Calculated properties

formula; space group; case; theory; remark; result
NbK2I4Br2; C2/m, monoclinic; -; r2SCAN+rVV10; -; "TN 16 K; mean-field transition temperature TMF 23 K; Curie-Weiss temperature θCW -17 K; energy span of the magnon dispersion 13 meV; maximum magnon velocity 9.6 km s⁻¹; minimum spin-wave velocity 3.1 km s⁻¹"
MnxZr1−xPt3 (x = 0.5); Pm-3m, cubic; randomly mixed alloy; DFT (r2SCAN); -; formation energy per atom -0.8 eV per atom
YCo2Al2; I4/mmm; -; MACE-MPA-0 (machine-learned potential); without LO-TO splitting; highest Γ-point phonon frequency 316 cm-1
CH10BN3; I41/amd; -; r2SCAN+rVV10; -; hole effective mass in the ab plane 3.0 m₀
crystalline Zr3HfN4 on amorphous HfSiO4 with 7 O/nm² between them; -; -; r2SCAN with HSE06 band edges; "a learned potential made the glass; doubtful"; hole barrier height 4.066 eV
CrBeSm3S7; P63, hexagonal; -; DFT (r2SCAN); -; "rms atomic displacement of samarium per Cartesian direction at 298 K 0.089 Å; rms atomic displacement of beryllium per Cartesian direction at 298 K 0.097 Å; rms atomic displacement of chromium per Cartesian direction at 298 K 0.076 Å; rms atomic displacement of sulfur per Cartesian direction at 298 K 0.087 Å"
SnTiZrS6; R3, rhombohedral; -1% (0001) biaxial strain; HSE06+D3; -; strain perpendicular to the (0001) plane 0.501 %
Cs3Ac(PO4)2; P21/m; -; DFT (r2SCAN); -; "E_hull 0.0 meV/atom; cohesive energy per atom 5.30 eV per atom; calculated density 5.41 g/cm3; formation energy per atom including spin-orbit coupling -2.794 eV per atom"
RhCo5Sc6; Cmmm, orthorhombic; -; r2SCAN+SOC; -; "Rh orbital moment for magnetization along the b axis 0.006 μB; local orbital moment on Rh for spin quantisation along the a axis 0.006 μB"
Pd9Sc2Te; P4/mmm, tetragonal; -; DFT (r2SCAN); -; "principal component of the electric field gradient at the scandium site 0.19 ×10²¹ V/m²; EFG asymmetry (Sc) 0.00; size of the Sc NMR quadrupolar coupling CQ 1.00 MHz; highest ν_NQR(Sc) 0.215 MHz; principal component of the electric field gradient at the tellurium site 14.3 ×10²¹ V/m²; EFG asymmetry (Te) 0.00"
V2YGdO8; I-4m2, tetragonal; temp. 600 K; DFT (r2SCAN); -; "lattice thermal conductivity 4.0 W/(m K); κ_lat without phonon-isotope scattering 4.0 W/(m K); lattice thermal conductivity at a crystallite size of 100 nm 3.3 W/(m K); phonon thermal diffusivity 1.4 mm²/s; isochoric heat capacity Cv 2.78 MJ/(m³ K); mode-heat-capacity-weighted average anharmonic linewidth as a percentage of frequency 4.5"
Fe3Se8; R-3, rhombohedral; -; DFT (r2SCAN); -; "Drude plasma frequency 1.92 eV; root-mean-square Fermi velocity 2.93 ×10⁵ m/s; interconnect figure of merit ρλ 42.4 ×10⁻¹⁶ Ω m²; minimum plasma frequency 1.90 eV; maximum plasma frequency 1.94 eV; ρλ product along the best axis 41.4 ×10⁻¹⁶ Ω m²"